Experimental results

## YBa2Cu2.52Fe0.48O6.4 (saturation, M2 site (Cu2 planes), site average with Fe, for Cu)
Lab-measured results
ordered moment: 0.56 μB

## MnSn2 (I4/mcm, CuAl2 (C16) type, amplitude of sinusoidally modulated moment, for Mn, 4.2 K)
Lab-measured results
ordered moment: 3.11 μB

## Nd (P63/mmc, dhcp (ABAC), hexagonal sites, for Nd)
Lab-measured results
ordered moment: 2.3 μB

## PrBa2Cu3O7 (powder, saturation, for Pr)
Lab-measured results
ordered moment: 0.74 μB

## ErBa2Cu3O7 (powder, for Er)
Lab-measured results
ordered moment: 4.9 μB

## CeRh2Ge2 (incommensurate longitudinal modulation, for Ce, along c)
Lab-measured results
ordered moment: 2.2 μB

## Er6Mn23 (Fm-3m, powder, Th6Mn23 type, 32f2 site, for Mn, 4.2 K)
Lab-measured results
ordered moment: 1.5 μB

## NpSb (Fm-3m, for Np, 4.2 K)
Lab-measured results
ordered moment: 2.5 μB